First-principles data

vdW-DF-cx predicts that Pt (Fm-3m) has a volume of the unit cell of 60.81 Å³ and a number of atoms in the cell of 4. DFT (PBEsol) predicts that TiGaSi (Cmcm) has a volume of the unit cell (12 atoms) of 176.2 Å³.